Computed values

With HSE06, we obtain for AgSnCl6 (space group C2/m, #12) a magnitude of the largest Ag magnetic moment within atomic spheres of 0.41 Bohr magnetons and a magnitude of the largest Cl magnetic moment within atomic spheres of 0.12 Bohr magnetons. Calculations on Pb2SeTe (space group P4/nmm) (+2.4% biaxial strain in the (001) plane) with r2SCAN+rVV10 (remark: doubtful) yield an energy relative to the unstrained structure of 14.28 meV per atom. With GW (G₀W₀@r2SCAN), we obtain for SiC (space group Imm2, #44) (biaxially strained by +1.6% in the (100) plane, cell otherwise fixed) a theoretical direct gap Eg,dir of 2.537 eV. When unstrained SiC (cubic, F-43m) is measured, the smallest direct gap is 6.0 eV (300 K). With PBEsol+DMFT, we obtain for V4FeS4 (space group I4/m) a maximum dynamically screened moment of a d shell in the paramagnetic state of 1.815 Bohr magnetons and a largest instantaneous d-shell magnetic moment of 2.253 Bohr magnetons. With r2SCAN+U+rVV10, we obtain for FeBr3 (space group R-3, #148) a net magnetic moment μ of 0.0 μ_B/atom. Calculations on a (102)-oriented Na7Ca2Pd surface (space group P4/mmm, #123) with r²SCAN yield a workfunction of 2.7 eV. With r2SCAN+rVV10, we obtain for the Bi (0001)/TiSi (210) interface a work of interfacial separation per unit area of 0.81 J/m^2, a work of adhesion (lesser of the work of separation and twice the metal surface energy) of 0.62 J/m^2, a Young's contact angle of 0 deg and an interface distance d_int of 2.36 Å. Calculations on Al8Ta6O27F (space group P1) with r²SCAN yield an average Bader volume per Al atom of 3.2 Å^3, an average Bader volume per Ta atom of 9.0 Å^3, an average Bader volume per O atom of 12.4 Å^3 and an average Bader volume per F atom of 11.5 Å^3.